formula, space group, theory, remark, result
NiPd₃SiGe₃, Pm, PBEsol, -, cell volume V (Z = 2) 237.5 Å³
Zn₂CuAl₃, P3̄m1, r2SCAN, -, cell volume V (6 atoms) 87.66 Å³
ScSiGeNbO8, I-4m2, MACE-MPA-0 (machine-learned potential), -, cell volume V (24 atoms) 270.7 Å³; volume per atom 11.28 Å³
Li₄BaAl₂P₄, Immm, r2SCAN, -, volume of the unit cell 404.4 Å³; number of formula units Z 2; volume per atom 18.38 Å³
GaAlO₃, R3̄, PBEsol, -, conventional cell volume (hexagonal axes) 274.5 Å³; number of atoms in the cell 30
Cs2HgTe, Fm-3m, HSE06, -, unit cell volume 747.8 Å³; number of formula units Z 4; volume per atom 46.74 Å³
zincblende gallium phosphide, -, r2SCAN, -, unit cell volume (Z = 4) 162.0 Å³; volume per atom 20.25 Å³
Sc₃TiO, Pm3̄m, HSE06, not the ground state, unit-cell volume 89.97 Å³; number of formula units Z 1